- SD-Li2PO2N: r2SCAN+rVV10 lowest optical vibration at Γ 203 cm⁻¹, highest vibration at Γ, with the longitudinal shift 1192 cm⁻¹, mean frequency of the polar vibrations 480 cm⁻¹
- Ni3B (Pnma): r2SCAN density 8.48 g/cm³, energy above competing phases -13 meV/atom, cohesive energy 5.28 eV/atom, states at Fermi level 0.65 per eV per atom [lab value: density = 8.2 g/cm³ (orthorhombic, theoretical density from lattice)]
- Lu2YFe3Al3 (R-3m): r2SCAN density 7.11 g/cm³, energy above competing phases 21 meV/atom, cohesive energy 4.48 eV/atom, states at Fermi level 0.49 per eV per atom
- Li4Mo3O8 (Cm): r2SCAN density 5.13 g/cm³, cohesive energy 5.26 eV/atom
- Mg-doped CuScO2 (10^20.2 cm⁻³) grown at 1100 °C with an anion share of 0.7 and a Cu share of 0.5: HSE06 with PBEsol spin-orbit and vibrational shifts acceptor level 0.256 eV
- ScNiP (P-6m2): r2SCAN volume 15 Å³/atom
- CdZnSSe (P3m1): PBEsol bulk modulus 63 GPa
- rocksalt LaP (Fm-3m), ε_[001] = -1.5%, uniaxial: r2SCAN density 5.095 g/cm³, mean distance to the nearest neighbour 2.990 Å, shortest distance from P to its first shell of neighbours 2.990 Å, longest distance from P to its first shell of neighbours 3.043 Å, mean transverse strain 0.233 % [lab value: unstrained LaP (Fm-3m): density = 5.22 g/cm³]
- BaLaCo4P4 (P4/mmm): r2SCAN volume 17 Å³/atom
- PbPtTe (P2_13): r2SCAN density 11.85 g/cm³, energy above competing phases -25 meV/atom, cohesive energy 4.01 eV/atom, states at Fermi level 0.19 per eV per atom
- Nb4C3 (R-3m): r2SCAN, from the optical spectrum plasma energy of the free electrons 3.56 eV
- Ge3N4 (I-43d), neutral germanium-site vacancy (VGe), calculated in a cell of 28 atoms: RPBE calculated widest gap near the Fermi level 0.972 eV, calculated gap between filled and empty levels 0.144 eV